Computed values

Crystal, Symmetry, Method, Remark, Result
Ti2RhPtGa2, P-6m2, PBEsol+DMFT, -, electronic heat capacity coefficient γ 10.896 mJ/(mol K²)
BaIrSn5, P4/mmm, r2SCAN, -, energy above hull 126 meV/atom; cohesive energy 3.94 eV/atom; states at Fermi level 0.28 per eV per atom; unenhanced Sommerfeld coefficient 4.62 mJ/(mol K²); density 8.37 g/cm³; formation energy with spin-orbit coupling -0.292 eV/atom
Pt2Zn, Pnma, r2SCAN, -, energy above hull 5 meV/atom; cohesive energy 4.73 eV/atom; states at Fermi level 0.48 per eV per atom; unenhanced Sommerfeld coefficient 3.36 mJ/(mol K²); density 17.25 g/cm³; formation energy with spin-orbit coupling -0.419 eV/atom
Na3Sc2PaS6, C2/m, r2SCAN, -, energy above hull 35 meV/atom; cohesive energy 4.84 eV/atom; states at Fermi level 0.43 per eV per atom; unenhanced Sommerfeld coefficient 12.0 mJ/(mol K²); density 3.80 g/cm³; formation energy with spin-orbit coupling -1.895 eV/atom
Ti5MnIr6, Immm, r2SCAN, -, energy above hull 4 meV/atom; cohesive energy 6.68 eV/atom; states at Fermi level 0.54 per eV per atom; unenhanced Sommerfeld coefficient 15.4 mJ/(mol K²); density 13.58 g/cm³; formation energy with spin-orbit coupling -0.885 eV/atom
a-Al22.6Ti14.5O62.9, -, r²SCAN+rVV10, a learned potential made the glass, vibrational entropy at 300 K 1.73 k_B per atom; zero-point energy 84.5 meV/atom
Hf3CoIr2, Cmmm, r2SCAN, -, energy above hull 33 meV/atom; cohesive energy 7.16 eV/atom; states at Fermi level 0.43 per eV per atom; unenhanced Sommerfeld coefficient 6.06 mJ/(mol K²); density 15.96 g/cm³; formation energy with spin-orbit coupling -0.819 eV/atom
YMg2Ni9, R-3m, r2SCAN, -, isochoric heat capacity (50 K) 54 J/(mol K); isochoric heat capacity (100 K) 163 J/(mol K); isochoric heat capacity (200 K) 251 J/(mol K); isochoric heat capacity (298 K) 276 J/(mol K); isochoric heat capacity (600 K) 293 J/(mol K); isochoric heat capacity (1000 K) 298 J/(mol K)